crystal  space group  functional  remark  result
tetragonal Sc4Pd5In  P4/mmm  SevenNet-l3i5 (machine-learned potential)  -  elastic modulus C44 22.77 GPa; Poisson's ratio (Voigt–Reuss–Hill average) 0.422; aggregate compressional wave velocity VP 4.262 km/s; aggregate shear-wave velocity VS 1.568 km/s; Debye temperature derived from elastic moduli 201.1 K
rhombohedral Y6NbSe12  R-3  MACE-MPA-0 (machine-learned potential)  -  elastic modulus C44 15.81 GPa; Poisson's ratio (Voigt–Reuss–Hill average) 0.363; aggregate compressional wave velocity VP 3.426 km/s; aggregate shear-wave velocity VS 1.586 km/s; Debye temperature derived from elastic moduli 177.2 K
tetragonal Ca4Zn3In  I4/mmm  PET-OMat-S (machine-learned potential)  -  elastic modulus C44 27.59 GPa; Poisson's ratio (Voigt–Reuss–Hill average) 0.214; aggregate compressional wave velocity VP 4.040 km/s; aggregate shear-wave velocity VS 2.437 km/s; Debye temperature derived from elastic moduli 270.5 K
trigonal Hg6S5Te  P3m1  DFT-PBEsol  -  elastic modulus C44 11.55 GPa; Poisson's ratio (Voigt–Reuss–Hill average) 0.381; aggregate compressional wave velocity VP 3.102 km/s; aggregate shear-wave velocity VS 1.359 km/s; Debye temperature derived from elastic moduli 152.7 K
Sc4FeIr  P4/mmm  PET-OMat-S (machine-learned potential)  -  elastic modulus C44 32.85 GPa; Poisson's ratio (Voigt–Reuss–Hill average) 0.286; aggregate compressional wave velocity VP 4.466 km/s; aggregate shear-wave velocity VS 2.444 km/s; Debye temperature derived from elastic moduli 301.1 K
Zr6RuCd2  P-62m  SevenNet-l3i5 (machine-learned potential)  -  elastic modulus C44 20.12 GPa; Poisson's ratio (Voigt–Reuss–Hill average) 0.437; aggregate compressional wave velocity VP 3.529 km/s; aggregate shear-wave velocity VS 1.178 km/s; Debye temperature derived from elastic moduli 142.6 K
trigonal hafnium molybdate  P-3m1  rVV10  doubtful: it relaxed to a cell whose proportions differ from the given one's by over 8%  elastic modulus C44 -28.76 GPa
hexagonal Ti4AuAsC2  P-6m2  MACE-MPA-0 (machine-learned potential)  -  elastic modulus C44 49.84 GPa; Poisson's ratio (Voigt–Reuss–Hill average) 0.329; aggregate compressional wave velocity VP 5.396 km/s; aggregate shear-wave velocity VS 2.725 km/s; Debye temperature derived from elastic moduli 380.7 K
hexagonal Sc3Au2Zn3  P-62m  PET-OMAD-S (machine-learned potential)  -  elastic modulus C44 54.46 GPa; Poisson's ratio (Voigt–Reuss–Hill average) 0.324; aggregate compressional wave velocity VP 4.114 km/s; aggregate shear-wave velocity VS 2.101 km/s; Debye temperature derived from elastic moduli 265.8 K
RbPbIrH6  P3m1  PET-OMAD-S (machine-learned potential)  -  elastic modulus C44 28.27 GPa; Poisson's ratio (Voigt–Reuss–Hill average) 0.191; aggregate compressional wave velocity VP 2.886 km/s; aggregate shear-wave velocity VS 1.784 km/s; Debye temperature derived from elastic moduli 239.5 K
tetragonal Fe4CoPd2Ni  I4/mmm  DFT-PBEsol  -  elastic modulus C44 126.9 GPa; Poisson's ratio (Voigt–Reuss–Hill average) 0.310; aggregate compressional wave velocity VP 5.846 km/s; aggregate shear-wave velocity VS 3.064 km/s; Debye temperature derived from elastic moduli 445.1 K
tetragonal NaLiTlPO4  I-4  MACE-MPA-0 (machine-learned potential)  -  elastic modulus C44 15.65 GPa; Poisson's ratio (Voigt–Reuss–Hill average) 0.347; aggregate compressional wave velocity VP 3.964 km/s; aggregate shear-wave velocity VS 1.918 km/s; Debye temperature derived from elastic moduli 266.4 K
HfTiSi  I4/mmm  PET-OMat-S (machine-learned potential)  -  elastic modulus C44 85.91 GPa; Poisson's ratio (Voigt–Reuss–Hill average) 0.276
tetragonal MnFe2Ru  I4/mmm  MACE-MPA-0 (machine-learned potential)  -  elastic modulus C44 130.1 GPa; Poisson's ratio (Voigt–Reuss–Hill average) 0.220; aggregate compressional wave velocity VP 5.473 km/s; aggregate shear-wave velocity VS 3.280 km/s; Debye temperature derived from elastic moduli 473.8 K
OsPdAs  F-43m  DFT-PBEsol  -  elastic modulus C44 68.75 GPa; Poisson's ratio (Voigt–Reuss–Hill average) 0.333; aggregate compressional wave velocity VP 5.032 km/s; aggregate shear-wave velocity VS 2.518 km/s; Debye temperature derived from elastic moduli 335.7 K
tetragonal CoCu3Ni4  P4/mmm  SevenNet-l3i5 (machine-learned potential)  -  elastic modulus C44 90.88 GPa; Poisson's ratio (Voigt–Reuss–Hill average) 0.327; aggregate compressional wave velocity VP 5.346 km/s; aggregate shear-wave velocity VS 2.712 km/s; Debye temperature derived from elastic moduli 405.2 K
ScPt2Zn3  P6/mmm  PET-MAD-S 1.6 (machine-learned potential)  -  elastic modulus C44 53.56 GPa; Poisson's ratio (Voigt–Reuss–Hill average) 0.333; aggregate compressional wave velocity VP 4.291 km/s; aggregate shear-wave velocity VS 2.145 km/s; Debye temperature derived from elastic moduli 283.3 K
MgRh2S4  Fd-3m  vdW-DF2  -  elastic modulus C44 42.41 GPa; Poisson's ratio (Voigt–Reuss–Hill average) 0.319; aggregate compressional wave velocity VP 5.535 km/s; aggregate shear-wave velocity VS 2.854 km/s; Debye temperature derived from elastic moduli 350.1 K
Rb2YScS4  P-3m1  PET-MAD-S 1.6 (machine-learned potential)  -  elastic modulus C44 25.27 GPa; Poisson's ratio (Voigt–Reuss–Hill average) 0.256; aggregate compressional wave velocity VP 4.951 km/s; aggregate shear-wave velocity VS 2.835 km/s; Debye temperature derived from elastic moduli 317.0 K
tetragonal Ti4VFe5  P4/mmm  PET-OMat-S (machine-learned potential)  -  elastic modulus C44 76.98 GPa; Poisson's ratio (Voigt–Reuss–Hill average) 0.300; aggregate compressional wave velocity VP 6.608 km/s; aggregate shear-wave velocity VS 3.531 km/s; Debye temperature derived from elastic moduli 503.5 K
In4Al2NAs5  P3m1  DFT-r2SCAN  -  elastic modulus C44 26.12 GPa; Poisson's ratio (Voigt–Reuss–Hill average) 0.300; aggregate compressional wave velocity VP 4.625 km/s; aggregate shear-wave velocity VS 2.472 km/s; Debye temperature derived from elastic moduli 284.1 K
rhombohedral Y6NbS12  R-3  MACE-MPA-0 (machine-learned potential)  -  elastic modulus C44 17.55 GPa; Poisson's ratio (Voigt–Reuss–Hill average) 0.374; aggregate compressional wave velocity VP 4.604 km/s; aggregate shear-wave velocity VS 2.062 km/s; Debye temperature derived from elastic moduli 241.6 K
cubic Au3VTe4  P-43m  DFT-r2SCAN  -  elastic modulus C44 14.59 GPa; Poisson's ratio (Voigt–Reuss–Hill average) 0.290; aggregate compressional wave velocity VP 2.493 km/s; aggregate shear-wave velocity VS 1.356 km/s; Debye temperature derived from elastic moduli 144.2 K
Ta2W4Nb  R-3m  PET-OMat-S (machine-learned potential)  -  elastic modulus C44 86.86 GPa; Poisson's ratio (Voigt–Reuss–Hill average) 0.351; aggregate compressional wave velocity VP 4.585 km/s; aggregate shear-wave velocity VS 2.198 km/s; Debye temperature derived from elastic moduli 286.5 K